With PBEsol+DMFT, we obtain for MnCo7 (Fm-3m) (at 9 GPa) a coefficient of the T-linear term in the electronic heat capacity of 82.08 mJ/(mol K²).

Calculations on NbInO2 (R-3m) with PBEsol+DMFT yield a coefficient of the T-linear term in the electronic heat capacity of 4.072 mJ/(mol K²).

With PBEsol+DMFT, we obtain for CoPtNi3 (R3m, no. 160) a coefficient of the T-linear term in the electronic heat capacity of 76.65 mJ/(mol K²).

Calculations on TiAlO3 (R-3, no. 148) (+0.5% biaxial strain in the (0001) plane) with PBEsol+DMFT yield a coefficient of the T-linear term in the electronic heat capacity of 24.595 mJ/(mol K²).